Calculated properties

According to DD-RSH-CAM, a nitrogen atom occupying a selenium lattice site (NSe) in Ba3BrInSe4 [I4/mcm] has a (3+/2+) CTL above the VBM of 0.76 eV, a (3+/2+) CTL below the CBM of 2.96 eV, a (2+/+) CTL above the VBM of 1.13 eV, a (2+/+) CTL below the CBM of 2.59 eV, a (+/0) CTL above the VBM of 1.64 eV and a (+/0) CTL below the CBM of 2.08 eV.
At the DD-RSH-CAM level, interstitial Zr in Zr3TiO8 [I-42m] shows a (4+/3+) CTL above the VBM of 3.99 eV and a (4+/3+) CTL below the CBM of 2.14 eV.
According to HSE, a nitrogen atom occupying a sulfur lattice site (NS) in Al2BiS4 [P4/nnc] has a (+/-) CTL above the VBM of 0.78 eV and a (+/-) CTL below the CBM of 2.60 eV.
According to HSE, the phosphorus vacancy (VP) in Ca3InP3 [Pnma] (Wyck. 4c, x/a = 0.25, y/b = 0.25, z/c = 0.63) (remark: further charges may be stable) has a (3+/+) CTL above the VBM of 0.20 eV, a (3+/+) CTL below the CBM of 1.47 eV, a (+/0) CTL above the VBM of 1.66 eV and a (+/0) CTL below the CBM of 0.01 eV.
According to DD-RSH-CAM, Li on Ca's site in Ca(SCN)2 [C2/c] (remark: further charges may be stable) has a (0/-) CTL above the VBM of 1.19 eV and a (0/-) CTL below the CBM of 4.75 eV.
According to r2SCAN+rVV10 with HSE06 band edges, the iodine vacancy (VI) in Cl2I2Ta [Immm] (Wyckoff position 4j (0.5, 0, 0.19)) (remark: further charges may be stable) has a (+/0) CTL above the VBM of 1.52 eV and a (+/0) CTL below the CBM of 0.48 eV.
At the r2SCAN with HSE06 band edges level, strontium on the zinc site (SrZn) in S3Sr2Zn [Pnma] shows a (+/0) CTL above the VBM of 0.33 eV and a (+/0) CTL below the CBM of 3.05 eV.
At the r2SCAN with HSE06 band edges level, an oxygen interstitial (O_i) in AgK2O9Sb3 [Pn-3] (remark: further charges may be stable) shows a (+/0) CTL above the VBM of 1.02 eV, a (+/0) CTL below the CBM of 1.90 eV, a (0/-) CTL above the VBM of 1.28 eV and a (0/-) CTL below the CBM of 1.64 eV.
At the DD-RSH-CAM level, interstitial H in MgZn3O4 [Pmn21] (remark: further charges may be stable) shows a (+/-) CTL above the VBM of 4.75 eV and a (+/-) CTL below the CBM of 0.14 eV.
At the DD-RSH-CAM level, Sn on S's site in HfSnS3 [Pnma] (site 4c at 0.17 0.25 0.49) (remark: further charges may be stable) shows a (4+/3+) CTL above the VBM of 0.73 eV, a (4+/3+) CTL below the CBM of 1.10 eV, a (3+/2+) CTL above the VBM of 0.77 eV, a (3+/2+) CTL below the CBM of 1.05 eV, a (2+/+) CTL above the VBM of 1.05 eV and a (2+/+) CTL below the CBM of 0.78 eV.
At the r2SCAN with HSE06 band edges level, zinc on the calcium site (ZnCa) in As2CaZn2 [P-3m1] shows a (0/-) CTL above the VBM of 0.88 eV and a (0/-) CTL below the CBM of 0.40 eV.
According to HSE, yttrium on the silver site (YAg) in AgTe2Y [P-42_1m] has a (2+/+) CTL above the VBM of 1.05 eV, a (2+/+) CTL below the CBM of 0.40 eV, a (+/0) CTL above the VBM of 1.37 eV and a (+/0) CTL below the CBM of 0.08 eV.